According to r²SCAN+rVV10, BeHg$_2$Te$_3$ [Cmc2$_1$, No. 36] has a mean phonon frequency (Hg) of 60 cm-1, a mean phonon frequency (Be) of 415 cm-1 and a mean phonon frequency (Te) of 113 cm-1.

At the MACE-MPA-0 (machine-learned potential) level, CrN [P6$_3$mc, No. 186] shows a lowest optical phonon at the zone centre (negative if imaginary) of -35.51 cm⁻¹.

At the PBEsol with ACBN0's U's level, NaP$_2$S$_6$Sm [P2$_1$/c, No. 14] (using the r²SCAN-relaxed structure) (remark: 4f levels left out) shows a calculated band gap of 3.45 eV.

At the HSE level, Pt3CuAl2 [P3m1] shows a density of states within about 0.2 eV of the Fermi level of 0.307 states/eV per atom, a shear modulus (Hill average) of 49.76 GPa, a Young's modulus (Hill average) of 136.2 GPa, an elastic constant C11 of 225.9 GPa, an elastic constant C12 of 144.3 GPa and an elastic constant C13 of 125.5 GPa.

According to r²SCAN, SrAl2S4 [Fddd] has a shear modulus of 26 GPa and a Young's modulus of 65 GPa.

According to r²SCAN, O$_4$SnZr [Cmmm, No. 65] has an elastic constant (C44) of 89.0 GPa, an elastic constant (C55) of 107 GPa and an elastic constant (C66) of 38.2 GPa.

According to r²SCAN, Ga$_8$Ni$_3$Zr$_3$ [C2/m, No. 12] has a reflectance (450 nm) of 51 %, a reflectance (550 nm) of 53 %, a reflectance (633 nm) of 53 % and a reflectance (650 nm) of 53 %.

According to r²SCAN, ZnRuO4 [I-4] has a shear modulus of 4 GPa and a Young's modulus of 11 GPa.

According to r²SCAN, AuGaSr$_3$ [C2/m, No. 12] has a volume of 35.9 Å³ per atom.

According to r²SCAN, LiHfCoSn [F-43m] has an energy above hull of 16 meV/atom, a cohesive energy of 4.38 eV/atom, a density of 10 g/cm³ and a formation energy with spin-orbit coupling of -0.402 eV/atom.

At the HSE level, the (100) surface of V5Mo2 [C2/m] (13.4 Å film) (remark: doubtful: it includes the strain energy of another functional's geometry) shows a surface energy of 3.13 J/m².

According to r²SCAN with HSE06 band edges, F on O's site in SrBiO3 [C2/c] (site 8f at 0.08 0.23 0.06, in equilibrium with the phases into which the crystal would decompose) (remark: further charges may be stable) has a formation energy with Fermi level at valence band top (charge +1) of 0.14 eV and a formation energy with Fermi level at valence band top (charge -1) of 2.34 eV.

According to GGA-PBEsol, IrPSe [P2$_1$3, No. 198] has a lowest optical phonon at the zone centre (negative if imaginary) of 127.3 cm⁻¹, a mean electronic relative permittivity of 15.98, a long-wavelength refractive index (mean over directions) of 3.998 and a birefringence (extraordinary less ordinary index) of 0.000.

At the r²SCAN level, a neutral O monovacancy (V$_{O}$) in O$_9$Sc$_4$Y$_2$ [P$\bar{3}$c1, No. 165] (O-rich limit) shows a defect formation energy of 6.99 eV.

According to HSE, MgCo2B2 [I4/mmm] has a volume of 9.5 Å³ per atom.

According to r²SCAN+rVV10 with HSE06 band edges, a hexagonal WSe$_2$ (0001)/cubic RbBr (100) junction has a valence offset (film less substrate) of 1.39 eV and a conduction offset (film less substrate) of -2.56 eV.

According to r²SCAN, the (101) surface of Ta2V2C3 [C2/m] has a surface energy of 2.32 J/m².

According to r²SCAN, Ag$_3$KS$_2$ [Fd$\bar{3}$m, No. 227] has a field gradient Vzz (S) of 2.26 ×10²¹ V/m², a field gradient's asymmetry (S) of 0.00, a quadrupole coupling size (S) of 3.79 MHz and a highest NQR line (S) of 1.89 MHz.

At the r²SCAN+rVV10 level, AgTe$_2$ [Pa$\bar{3}$, No. 205] shows a calculated band gap of 0.00 eV.

At the r²SCAN+rVV10 level, amorphous 77.1ZrO$_2$·11.7Nb$_2$O$_5$·5.6GeO$_2$·5.6TeO$_2$ (remark: a learned potential made the glass) shows a mean Born charge (Ge) of 3.90 e, a mean Born charge (Nb) of 5.82 e, a mean Born charge (O) of -2.52 e, a mean Born charge (Te) of 4.52 e and a mean Born charge (Zr) of 5.28 e.

According to r²SCAN+rVV10, amorphous 56Ta$_2$O$_5$·44Sc$_2$O$_3$ (remark: a learned potential made the glass; this method failed its lab check; its conductivities tend to be low) has a Allen-Feldman thermal conductivity (600 K) of 0.994 W/(m K).

According to r²SCAN+rVV10, a-Si$_{0.51}$Al$_{0.34}$La$_{0.15}$O$_{0.896}$N$_{0.573}$ (remark: a learned potential made the glass) has a density of 3.63 g/cm³.

According to r²SCAN+D3(BJ), C12H12Cl4AuN2 [P-1] (pressurized to 2 GPa) has a volume of 10.6 Å³ per atom.

At the r²SCAN+rVV10 level, the (100) face of C$_3$Sc$_4$ [I$\bar{4}$3d, No. 220] shows a work function of 2.67 eV.

At the r²SCAN + spin-orbit coupling level, Fe$_2$Pt [I4$_1$/amd, No. 141] shows a magnetic anisotropy constant of -2.73 MJ/m³, a magnetic anisotropy energy of -0.34 meV per magnetic atom and a spin magnetisation of 1.85 T.

At the r²SCAN + spin-orbit coupling level, Mn$_2$O$_8$V$_3$ [C2/m, No. 12] shows an orbital moments (spins along [0.30 0.20 1], Mn) of -0.003 μB and an orbital moments (spins along [1 0.33 −0.97], Mn) of -0.002 μB.

At the r²SCAN + spin-orbit coupling level, IrLaO$_6$Rh [P$\bar{3}$1c, No. 163] shows an orbital moments (spins along c, Rh) of 0.082 μB and an orbital moments (spins along [1 −1 0], Rh) of 0.072 μB.

According to r²SCAN, Sn$_3$Y$_2$Zn$_3$ [Pmmm, No. 47] has a field gradient Vzz (Y) of -0.75 ×10²¹ V/m² and a field gradient's asymmetry (Y) of 0.32.

At the r²SCAN level, AgAl$_3$Ge$_2$Y$_3$ [P$\bar{6}$2m, No. 189] shows an elastic constant (C11) of 129 GPa, an elastic constant (C12) of 64.9 GPa, an elastic constant (C13) of 57.7 GPa, an elastic constant (C33) of 166 GPa and an elastic constant (C44) of 73.9 GPa.

According to HSE, Be$_7$HgTe$_{10}$Zn$_2$ [P$\bar{4}$m2, No. 115] has a calculated band gap of 1.85 eV.

At the GGA-PBEsol level, AgPdSn$_6$ [R$\bar{3}$, No. 148] shows an energy of formation of -0.10 eV per atom.

According to r²SCAN, O$_6$RbRuTe [P312, No. 149] has an electron density of states mass of 4.7 m_e, an effective density of conduction states at 300 K of 2.6e+20 per cm³, a distance to the next conduction band of its spin of 0.49 eV, a hole mass of 12 m_e, a hole density of states mass of 10 m_e and an effective density of valence states at 300 K of 7.9e+20 per cm³.